Pb6S5 (space group C2/m, no. 12), valence-band holes
functional: HSE06 + spin-orbit coupling
Seebeck coefficient (1e+18 cm⁻³ doping, 300 K): -13 μV K⁻¹
Seebeck coefficient (1e+19 cm⁻³ doping, 300 K): -11 μV K⁻¹
Seebeck coefficient (1e+20 cm⁻³ doping, 300 K): 10 μV K⁻¹
Seebeck coefficient (1e+21 cm⁻³ doping, 300 K): 27 μV K⁻¹

AuKF6 (space group R-3m, no. 166), valence-band holes
functional: r2SCAN + spin-orbit coupling
remark: The holes are so heavy that they may hop rather than move in bands, which the calculation assumes
Seebeck coefficient (1e+18 cm⁻³ doping, 300 K): 825 μV K⁻¹
Seebeck coefficient (1e+19 cm⁻³ doping, 300 K): 627 μV K⁻¹
Seebeck coefficient (1e+20 cm⁻³ doping, 300 K): 428 μV K⁻¹
Seebeck coefficient (1e+21 cm⁻³ doping, 300 K): 227 μV K⁻¹

MgPt(BO3)2 (space group R-3), holes
functional: HSE06 + spin-orbit coupling
Seebeck coefficient (1e+18 cm⁻³ doping, 300 K): 745 μV K⁻¹
Seebeck coefficient (1e+19 cm⁻³ doping, 300 K): 547 μV K⁻¹
Seebeck coefficient (1e+20 cm⁻³ doping, 300 K): 350 μV K⁻¹
Seebeck coefficient (1e+21 cm⁻³ doping, 300 K): 160 μV K⁻¹

Sr2SnS3 (space group Immm), holes
functional: HSE06 + spin-orbit coupling
Seebeck coefficient (1e+18 cm⁻³ doping, 300 K): 627 μV K⁻¹
Seebeck coefficient (1e+19 cm⁻³ doping, 300 K): 429 μV K⁻¹
Seebeck coefficient (1e+20 cm⁻³ doping, 300 K): 232 μV K⁻¹
Seebeck coefficient (1e+21 cm⁻³ doping, 300 K): 57 μV K⁻¹

Ga2CaS4 (space group Cccm, no. 66), valence-band holes
functional: r2SCAN + spin-orbit coupling
Seebeck coefficient (1e+18 cm⁻³ doping, 300 K): 600 μV K⁻¹
Seebeck coefficient (1e+19 cm⁻³ doping, 300 K): 403 μV K⁻¹
Seebeck coefficient (1e+20 cm⁻³ doping, 300 K): 217 μV K⁻¹
Seebeck coefficient (1e+21 cm⁻³ doping, 300 K): 65 μV K⁻¹

GaCsHP3O10 (space group C2, no. 5), n-type carriers
functional: HSE06 + spin-orbit coupling
Seebeck coefficient (1e+18 cm⁻³ doping, 300 K): -400 μV K⁻¹
Seebeck coefficient (1e+19 cm⁻³ doping, 300 K): -210 μV K⁻¹
Seebeck coefficient (1e+20 cm⁻³ doping, 300 K): -66 μV K⁻¹

Cu3PO4 (space group P-3m1, no. 164), valence-band holes
functional: r2SCAN + spin-orbit coupling
remark: The undoped crystal's own electrons and holes change the coefficient by 10 μV/K or more up to 10¹⁹ per cm³ at 600 K and up to 10²⁰ at 900 K, and the second set's often at heavier doping and lower temperature too. Those values, of which some even have their sign reversed, hang on the gap, and on giving electrons and holes the same relaxation time. r2SCAN usually makes a gap too narrow. HSE06 gives these bands a gap of 1.96 eV
Seebeck coefficient (1e+18 cm⁻³ doping, 300 K): 789 μV K⁻¹
Seebeck coefficient (1e+19 cm⁻³ doping, 300 K): 591 μV K⁻¹
Seebeck coefficient (1e+20 cm⁻³ doping, 300 K): 393 μV K⁻¹
Seebeck coefficient (1e+21 cm⁻³ doping, 300 K): 201 μV K⁻¹

CdZn4Se4S (space group Imm2), holes
functional: HSE06 + spin-orbit coupling
Seebeck coefficient (1e+18 cm⁻³ doping, 300 K): 493 μV K⁻¹
Seebeck coefficient (1e+19 cm⁻³ doping, 300 K): 302 μV K⁻¹
Seebeck coefficient (1e+20 cm⁻³ doping, 300 K): 137 μV K⁻¹
Seebeck coefficient (1e+21 cm⁻³ doping, 300 K): 44 μV K⁻¹

AgIn3P2Te2 (space group P-4m2), electrons
functional: HSE06 + spin-orbit coupling
Seebeck coefficient (1e+18 cm⁻³ doping, 300 K): -177 μV K⁻¹
Seebeck coefficient (1e+19 cm⁻³ doping, 300 K): -57 μV K⁻¹

Ta2O5 (space group Pmma, no. 51), n-type carriers
functional: HSE06 + spin-orbit coupling
Seebeck coefficient (1e+18 cm⁻³ doping, 300 K): -466 μV K⁻¹
Seebeck coefficient (1e+19 cm⁻³ doping, 300 K): -271 μV K⁻¹
Seebeck coefficient (1e+20 cm⁻³ doping, 300 K): -106 μV K⁻¹
Seebeck coefficient (1e+21 cm⁻³ doping, 300 K): -45 μV K⁻¹

ZrNiSi (space group Pnma), holes
functional: r2SCAN + spin-orbit coupling
remark: The undoped crystal's own electrons and holes change the coefficient by 10 μV/K or more up to 10²¹ per cm³ at 300 K, up to 10²¹ at 600 K and up to 10²¹ at 900 K, and the second set's often at heavier doping and lower temperature too. Those values, of which some even have their sign reversed, hang on the overlap, and on giving electrons and holes the same relaxation time. HSE06 gives these bands no gap
Seebeck coefficient (1e+18 cm⁻³ doping, 300 K): -42 μV K⁻¹
Seebeck coefficient (1e+19 cm⁻³ doping, 300 K): -41 μV K⁻¹
Seebeck coefficient (1e+20 cm⁻³ doping, 300 K): -34 μV K⁻¹
Seebeck coefficient (1e+21 cm⁻³ doping, 300 K): 31 μV K⁻¹

AgZnRhF6 (space group P-31c), holes
functional: r2SCAN + spin-orbit coupling
remark: The holes are so heavy that they may hop rather than move in bands, which the calculation assumes
Seebeck coefficient (1e+18 cm⁻³ doping, 300 K): 741 μV K⁻¹
Seebeck coefficient (1e+19 cm⁻³ doping, 300 K): 543 μV K⁻¹
Seebeck coefficient (1e+20 cm⁻³ doping, 300 K): 346 μV K⁻¹
Seebeck coefficient (1e+21 cm⁻³ doping, 300 K): 153 μV K⁻¹

BaYSe2F (space group P4/mmm), electrons
functional: r2SCAN + spin-orbit coupling
Seebeck coefficient (1e+18 cm⁻³ doping, 300 K): -396 μV K⁻¹
Seebeck coefficient (1e+19 cm⁻³ doping, 300 K): -206 μV K⁻¹
Seebeck coefficient (1e+20 cm⁻³ doping, 300 K): -66 μV K⁻¹

Ba3Te2S (space group P-3m1, no. 164), valence-band holes
functional: HSE06 + spin-orbit coupling
Seebeck coefficient (1e+18 cm⁻³ doping, 300 K): 414 μV K⁻¹
Seebeck coefficient (1e+19 cm⁻³ doping, 300 K): 226 μV K⁻¹
Seebeck coefficient (1e+20 cm⁻³ doping, 300 K): 91 μV K⁻¹
Seebeck coefficient (1e+21 cm⁻³ doping, 300 K): 36 μV K⁻¹